DFT results

compound	symmetry	method	result
orthorhombic C$_{10}$H$_6$As$_4$Se$_4$	Fmmm	rVV10	unit cell volume (Z = 4) 1639 Å³; volume per atom 17.07 Å³
monoclinic MgZn$_3$Hg$_2$S$_2$Se$_4$	Cm	HSE06	cell volume (Z = 2) 586.8 Å³
Rb3AuI2	I4/mmm	r2SCAN	volume of the unit cell 578.3 Å³; number of atoms in the cell 12
orthorhombic hafnium zirconium vanadium nitride (Hf$_2$ZrVN$_4$)	Cmmm	PBEsol	cell volume (16 atoms) 173.8 Å³
hexagonal indium lead silicide (InPbSi)	P6$_3$/mmc	PBEsol	cell volume V (Z = 2) 142.0 Å³
trigonal intermetallic Mn$_2$FeNi$_9$	P-3m1	r2SCAN	cell volume (Z = 1) 132.7 Å³; volume per atom 11.06 Å³
trigonal lead beryllium zinc sulfide (PbBeZn$_2$S$_4$)	P3m1	PBEsol	conventional cell volume 165.4 Å³; number of formula units Z 1; volume per atom 20.67 Å³
rhombohedral lithium silver nitride (Li$_7$Ag$_2$N$_3$)	R-3m	MACE-MPA-0+D3(BJ) (machine-learned potential)	volume of the conventional unit cell (hexagonal axes, 36 atoms) 408.5 Å³
rhombohedral intermetallic Co$_3$NiAl$_4$	R3	PBEsol	cell volume V (hexagonal axes) 285.2 Å³; number of formula units Z 3; volume per atom 11.88 Å³
tetragonal intermetallic NiGa$_3$	P4$_2$/mnm	MACE-MPA-0 (machine-learned potential)	unit cell volume 262.7 Å³; number of formula units Z 4
Co6Cu	R-3m	PBEsol	unit cell volume (hexagonal axes) 221.2 Å³; number of formula units Z 3; volume per atom 10.53 Å³
orthorhombic Sc$_2$GeAs	Cmcm	r2SCAN	unit cell volume (16 atoms) 318.6 Å³; volume per atom 19.91 Å³